Ba2Pd2Ag [C2/c] by DFT-r2SCAN → lowest zone-centre optic mode frequency (negative when imaginary) 51.22 cm⁻¹
Hf₃S₅Te₃Zr [P3m1] by r2SCAN+D3(BJ) → lowest zone-centre optic mode frequency (negative when imaginary) 13.96 cm⁻¹
BaCd4La [F-43m] by DFT-HSE06 → lowest zone-centre optic mode frequency (negative when imaginary) 65.74 cm⁻¹
O₆PtSrW [P312] by PET-OMAD-S (machine-learned potential) → lowest zone-centre optic mode frequency (negative when imaginary) 99.29 cm⁻¹
AsCuIn₂S₂ [I-4m2] by PET-OMAD-S (machine-learned potential) → lowest zone-centre optic mode frequency (negative when imaginary) 40.18 cm⁻¹, Tr(κL)/3 at 300 K 6.841 W m-1 K-1, κL (⊥ c, 300 K) 8.015 W m-1 K-1, c-axis κ_lat at 300 K 4.495 W m-1 K-1, mean κ_lat of the monoisotopic crystal at T = 300 K 6.860 W m-1 K-1
BeS₃SeZn₃ [R3m] by DFT-PBEsol → lowest zone-centre optic mode frequency (negative when imaginary) 85.08 cm⁻¹, average high-frequency dielectric constant 6.183, c-axis κ_lat at 300 K 17.50 W m-1 K-1, directionally averaged long-wavelength refractive index 2.486, birefringence Δn (ne − no) 0.005
Ge₂NiPtSi₂ [R-3m], +2.4% uniaxial strain along [0001], other dimensions held by DFT-PBEsol → lowest zone-centre optic mode frequency (negative when imaginary) 56.48 cm⁻¹
GdCuOSe [P4/nmm] by DFT-r2SCAN → lowest zone-centre optic mode frequency (negative when imaginary) 55.27 cm⁻¹